Task: estimate the WC result for ScHOSe (P21/m).
Answer: hole conductivity effective mass (directional harmonic mean) 0.642 m_0

Task: estimate the rev-vdW-DF2 result for Mg$_2$Al$_2$S$_3$Te$_2$ (P-3m1).
Answer: hole conductivity effective mass (directional harmonic mean) 0.357 m_0

Q: What does DFT (PBEsol) give for MgAsP (C222) (2 + 2 superlattice)?
A: The hole conductivity effective mass (directional harmonic mean) is 0.273 m_0, the G$_{Hill}$ is 18.67 GPa, the E$_{VRH}$ is 49.14 GPa, the Poisson's ratio ν$_H$ in the Hill approximation is 0.316, the polycrystalline longitudinal elastic wave velocity v$_l$ is 4.644 km s⁻¹ and the transverse sound velocity v$_t$ of the polycrystalline aggregate is 2.409 km s⁻¹.

Task: estimate the DFT (r2SCAN) result for ordered ZnTe$_{0.5}$Se$_{0.5}$ (I-42d).
Answer: hole conductivity effective mass (directional harmonic mean) 0.298 m_0